formula, space group, system, method, result
SrPd5Sb3, No. 63, -, r2SCAN, distance to the convex hull 17 meV/atom; cohesive energy 3.97 eV atom⁻¹; Fermi-level density of states 0.40 per eV per atom; bare electronic specific heat coefficient γ 8.46 mJ/(mol K²); mass per unit volume 8.55 g cm⁻³; DFT+SOC formation energy -0.638 eV atom⁻¹
Nb8C3N2, No. 12, -, r2SCAN, distance to the convex hull 52 meV/atom; cohesive energy 7.25 eV atom⁻¹; Fermi-level density of states 0.33 per eV per atom; bare electronic specific heat coefficient γ 10.3 mJ/(mol K²); mass per unit volume 7.92 g cm⁻³
Ca2Ag5Zn2Al, No. 127, -, r2SCAN, distance to the convex hull 93 meV/atom; cohesive energy 2.66 eV atom⁻¹; Fermi-level density of states 0.37 per eV per atom; bare electronic specific heat coefficient γ 8.7 mJ/(mol K²); mass per unit volume 6.61 g cm⁻³
Sc6GeP2S3, C2/m, -, r2SCAN, distance to the convex hull 7 meV/atom; cohesive energy 5.46 eV atom⁻¹; Fermi-level density of states 0.29 per eV per atom; bare electronic specific heat coefficient γ 8.2 mJ/(mol K²); mass per unit volume 3.71 g cm⁻³
NaCl-type SnAs, -, at 1 gigapascals, PBEsol, average linear CTE at 300 K 14.61 ×10⁻⁶ K⁻¹; Grüneisen parameter at 300 K 1.946; Cp (300 K) 50.30 J/(mol K); S(298.15 K) 83.84 J/(mol K)
NbFeP2, Pnma, -, r2SCAN, distance to the convex hull 80 meV/atom; cohesive energy 5.17 eV atom⁻¹; Fermi-level density of states 0.45 per eV per atom; bare electronic specific heat coefficient γ 4.24 mJ/(mol K²); mass per unit volume 6.27 g cm⁻³
Nb3Co4Zn, No. 166, constrained to the Cr3Co4Zn lattice, PBEsol+DMFT, Sommerfeld coefficient γ 24.472 mJ/(mol K²)
Pb7Sb2F20, No. 12, -, "a learned potential, harmonic, at constant volume, without any electrons' part, on a structure that the potential relaxed and DFT didn't", harmonic heat capacity at 298 K by a learned potential 664 J/(mol K)